r2SCAN+rVV10 predicts that amorphous Ge33Se67 (remark: a learned potential made the glass) has a harmonic heat capacity (500 K) of 0.317 J/(g K) and a harmonic heat capacity (600 K) of 0.319 J/(g K).
r2SCAN+rVV10 predicts that a-In₂O₃–MgO (85.2 mol% In₂O₃, 14.8 mol% MgO) (remark: a learned potential made the glass) has a harmonic heat capacity (100 K) of 0.167 J/(g K), a harmonic heat capacity (150 K) of 0.244 J/(g K), a harmonic heat capacity (200 K) of 0.302 J/(g K), a harmonic heat capacity (250 K) of 0.344 J/(g K), a harmonic heat capacity (300 K) of 0.373 J/(g K) and a harmonic heat capacity (400 K) of 0.409 J/(g K).
r2SCAN predicts that Co₅₆Hf₁₀Ni₆B₂₈ metallic glass (at.%) (remark: a learned potential made the glass) has a harmonic heat capacity (500 K) of 0.405 J/(g K) and a harmonic heat capacity (600 K) of 0.413 J/(g K).
r2SCAN+rVV10 predicts that a-SiO₂–Al₂O₃ (81 mol% SiO₂, 19 mol% Al₂O₃) (remark: a learned potential made the glass) has a harmonic heat capacity (100 K) of 0.265 J/(g K), a harmonic heat capacity (150 K) of 0.420 J/(g K), a harmonic heat capacity (200 K) of 0.551 J/(g K), a harmonic heat capacity (250 K) of 0.661 J/(g K), a harmonic heat capacity (300 K) of 0.752 J/(g K) and a harmonic heat capacity (400 K) of 0.890 J/(g K).
r2SCAN+rVV10 predicts that a-Si₀.₉₃Mg₀.₀₇O₀.₉₆N₀.₆₄ (remark: a learned potential made the glass) has a harmonic heat capacity (500 K) of 0.970 J/(g K) and a harmonic heat capacity (600 K) of 1.04 J/(g K).
r2SCAN+rVV10 gives a-Ge₁₇Si₃₃S₅₀ (at.%) (remark: a learned potential made the glass) a harmonic heat capacity (100 K) of 0.294 J/(g K), a harmonic heat capacity (150 K) of 0.400 J/(g K), a harmonic heat capacity (200 K) of 0.474 J/(g K), a harmonic heat capacity (250 K) of 0.524 J/(g K), a harmonic heat capacity (300 K) of 0.558 J/(g K) and a harmonic heat capacity (400 K) of 0.598 J/(g K).
r2SCAN predicts that amorphous Co89P11 (remark: a learned potential made the glass; some cells are partly ordered) has a harmonic heat capacity (500 K) of 0.432 J/(g K) and a harmonic heat capacity (600 K) of 0.436 J/(g K).
r2SCAN+rVV10 gives a-SiO₂-ZrO₂ (molar ratio 95:5) (remark: a learned potential made the glass) a harmonic heat capacity (500 K) of 0.927 J/(g K) and a harmonic heat capacity (600 K) of 0.989 J/(g K).